Computed values

According to r²SCAN+rVV10, AsBa2H2PSr2 (No. 4) has a formation energy of -1.07 eV/atom.